DFT results

formula	symmetry	theory	real part of the dielectric constant at a wavelength of 633 nm	imaginary part of the dielectric constant at a wavelength of 633 nm
Ga₂ZnSc₃	P3̄m1	r2SCAN meta-GGA	1.2	27
Au₂CuPd	P4/mmm	r2SCAN meta-GGA	-7.8	16
LaYNi2	Amm2	r2SCAN meta-GGA	0.88	20
Co₂LaSi	P6₃/mmc	r2SCAN meta-GGA	-3.2	18
Cu2P	Fm-3m	r2SCAN meta-GGA	-4.5	0.86
La3Te2S2	C2/m	r²SCAN+rVV10	5.2	2.0
AuMn₂C	R3̄m	r2SCAN meta-GGA	-4.6	21
In₂AuPd₂Mg₅	P4/mbm	r2SCAN meta-GGA	-23	12
AgScGe	P6̄m2	r2SCAN meta-GGA	12	15
Ga₆Ni₄Ba	P6̄m2	r2SCAN meta-GGA	-10	18
Y4Ni2C5	Pmm2	r2SCAN meta-GGA	4.0	15
La3Ag11	Immm	r2SCAN meta-GGA	-9.5	13
Rh₄Fe₃Ti	P4/mmm	r2SCAN meta-GGA	17	39
In₅MgSc₂	Pbam	r2SCAN meta-GGA	-15	34
IrMn₂Sr₃O₉	P3̄m1	r²SCAN+U	2.3	8.6
inverse Heusler CoFe₂Ge	-	r2SCAN meta-GGA	-4.7	25
In₃AgSr	I4mm	r2SCAN meta-GGA	-5.6	17
BaAu2ZnAl	I-4m2	r2SCAN meta-GGA	-11	20
Mn4InGeC2	P-6m2	r2SCAN meta-GGA	9.0	28
Ir₄Ca₂GeAs₃	P4̄m2	r2SCAN meta-GGA	-2.0	15
Ca2Ir5B4	Fmmm	r2SCAN meta-GGA	6.2	15
Zn₂CuMg₃Y₃	P6̄2m	r2SCAN meta-GGA	-15	18
Ba2Pd3AuBi4	P-4m2	r²SCAN+rVV10	-1.9	11
Hf	R3̄m	r2SCAN meta-GGA	-0.31	21